Ca3Zn (Cmcm)
functional: DFT-PBEsol
total magnetic moment: 0.00 μB per formula unit

Gd4GaSbS9 (Aea2)
functional: B3LYP
remark: in its own antiferromagnetic order
total magnetic moment: 0.00 μB per formula unit

Rb3Ge2I2Br5 (Fmm2)
functional: r2SCAN+rVV10
total magnetic moment: 0.00 μB per formula unit

Ca6Au2Si9 (Fmm2)
functional: DFT-r2SCAN
total magnetic moment: 0.00 μB per formula unit

B6Sb (Pm-3m)
functional: DFT-PBE
total magnetic moment: 0.00 μB per formula unit

Al5BiP4 (aluminum bismuth phosphide) (Amm2)
functional: r2SCAN+rVV10
total magnetic moment: 0.00 μB per formula unit

Rb6Ba2CaI12 (rubidium barium calcium iodide) (R-3)
functional: DFT-r2SCAN
total magnetic moment: 0.00 μB per formula unit

HfFeOs2Al2 intermetallic (P-3m1)
functional: DFT-r2SCAN
total magnetic moment: 0.00 μB per formula unit

Cs2USe3 (cesium uranium selenide) (Cmcm)
functional: r2SCAN+rVV10
total magnetic moment: 0.00 μB per formula unit

CuGeP (Cc)
functional: r2SCAN+rVV10
total magnetic moment: 0.00 μB per formula unit

TiOsB (titanium osmium boride) (Cmcm)
functional: DFT-PBE
total magnetic moment: 0.00 μB per formula unit

V2FePt3 intermetallic (P4/nmm)
functional: DFT-r2SCAN
total magnetic moment: 0.00 μB per formula unit

Pb2Bi intermetallic (P-3m1)
functional: optB86b-vdW
total magnetic moment: 0.00 μB per formula unit

BaCoF4 (barium cobalt fluoride) (Cmc2_1)
functional: B3LYP
remark: in its own antiferromagnetic order
total magnetic moment: 0.00 μB per formula unit

LaSc3Si3 (Cmcm)
functional: DFT-r2SCAN
total magnetic moment: 0.00 μB per formula unit

CaRuO4 (calcium ruthenium oxide) (P-1)
functional: DFT-r2SCAN
total magnetic moment: 0.00 μB per formula unit